{"formula": "Ca2Li3N3Ni3", "sg": "P-62m, #189", "xc": "r2SCAN", "cell volume V (Z = 1) [Å³]": 160.2, "volume per atom [Å³]": 14.56}
{"formula": "yttrium scandate", "sg": "P3m1, #156", "xc": "MACE-MPA-0+D3(BJ) (machine-learned potential)", "conventional cell volume (Z = 1) [Å³]": 61.89}
{"formula": "Ba5O14SrTi4", "sg": "Amm2, #38", "xc": "r2SCAN", "cell volume V [Å³]": 675.2, "number of atoms in the cell": 48}
{"formula": "BCaO6SiY", "sg": "Cm, #8", "xc": "r2SCAN", "unit cell volume (60 atoms) [Å³]": 724.2}